Calculated properties

Calculations on Rb2NaCeCl6 (Fm-3m) with r²SCAN+U yield a nearest neighbours (Na–Cl) of 2.70 Å, a nearest neighbours (Ce–Cl) of 2.73 Å and a nearest neighbours (Rb–Cl) of 3.84 Å. Calculations on NaY2IrO6 (P21/c) with r2SCAN yield a Curie Weiss temperature of -1.9 K. With r2SCAN, we obtain for BaPdAs2 (Cmcm) a density of 6.92 g/cm³, a cohesive energy of 3.89 eV/atom and a states at Fermi level of 0.299 per eV per atom. With PBEsol+DMFT, we obtain for hexagonal NV₃ (P-6m2) (on the lattice of Mn3N) a largest lasting moment of a d shell in the paramagnet of 0.297 μB, a largest instantaneous moment of a d shell of 1.877 μB and a mass enhancement of the quasiparticles of 1.302. With r2SCAN, we obtain for monoclinic C₃Cr₂Ge₃V₄ (C2/c) a mean Bader charge (V) of 1.30 e, a mean Bader charge (Cr) of 1.01 e, a mean Bader charge (Ge) of -0.71 e and a mean Bader charge (C) of -1.70 e. With r²SCAN+rVV10, we obtain for InP(110) [F-43m] on a CaCN₂(11-20) [R-3m] substrate a work of separation of 0.856 J/m², a shortest distance across of 2.33 Å and an interface dipole of 1.55 eV. Calculations on triclinic MoO₁₄Pr₂Te₄ (P-1) with r2SCAN yield a distance to the next valence band of 0.03 eV. With r2SCAN, we obtain for tetragonal In₄Ti₅Zn₂Zr (I4mm) a density of states within about 0.4 eV of the Fermi level of 0.828 states/eV per atom, a highest zone-centre vibration of the computed cell of 264.0 cm⁻¹ and an energy of mixing from Zr3ZnIn2 and Ti3ZnIn2 in the P4/mmm structure of 6.102 meV/atom. Calculations on hexagonal Al₉BaNi₂ (P6/mmm) with r2SCAN (remark: metallic, and in good metals electrons carry most of the heat) yield an electronic thermal conductivity by Wiedemann Franz at 300 K of 29 W/(m K), a bulk over shear modulus of 1.63, a longitudinal sound speed of 6.36 km/s, a transverse sound speed of 3.70 km/s, a mean sound speed of 4.10 km/s, a Debye temperature of 468 K and a minimum lattice thermal conductivity of 1.1 W/(m K). With r2SCAN, we obtain for B2 MnNi (Pm-3m) a mean linear thermal expansion (100 K) of 5.0 ppm/K, a mean linear thermal expansion (200 K) of 8.4 ppm/K, a mean linear thermal expansion (300 K) of 9.3 ppm/K, a mean linear thermal expansion (400 K) of 9.6 ppm/K, a mean linear thermal expansion (500 K) of 9.7 ppm/K and a mean linear thermal expansion (700 K) of 9.8 ppm/K. With r²SCAN with HSE06 band edges, we obtain for Si replacing Al in triclinic Al₁₁NO₁₅ (P1) (site 1a at 0.52 0.24 0.86, in the growth that favours it most) a formation energy with Fermi level at valence band top (charge +1) of -2.71 eV and a formation energy with Fermi level at valence band top (charge -1) of 7.84 eV. Calculations on a Si-on-Be antisite defect in tetragonal BeMgP₄Si₂ (I-4) with HSE06 (remark: further charges may be stable) yield a transition level above valence band (+2/+1) of 1.41 eV, a transition level below conduction band (+2/+1) of 0.56 eV, a transition level above valence band (+1/0) of 1.82 eV and a transition level below conduction band (+1/0) of 0.16 eV.